First-principles data

crystal, space group, functional, result
LiPbRu2O8, C2/m, HSE06, size of the largest magnetic moment inside any ruthenium atomic sphere 0.62 μ_B; size of the largest magnetic moment inside any oxygen atomic sphere 0.17 μ_B
MnPa2MoO8, I-4m2, HSE06, size of the largest magnetic moment inside any manganese atomic sphere 4.39 μ_B; size of the largest magnetic moment inside any molybdenum atomic sphere 1.30 μ_B
V2Si4O11, "P-1, #2", HSE06, size of the largest magnetic moment inside any vanadium atomic sphere 1.46 μ_B
NbCs2F6, "Cmcm, #63", HSE06, size of the largest magnetic moment inside any niobium atomic sphere 0.46 μ_B
Na2CuMgF6, P21/c, HSE06, size of the largest magnetic moment inside any copper atomic sphere 0.84 μ_B
RbFe3(SeO4)2(OH)6, R-3m, HSE06, size of the largest magnetic moment inside any iron atomic sphere 4.09 μ_B
SrCrF4, I4/mcm, HSE06, size of the largest magnetic moment inside any chromium atomic sphere 3.09 μ_B
MnZr4P6O24, "R-3, #148", HSE06, size of the largest magnetic moment inside any manganese atomic sphere 4.42 μ_B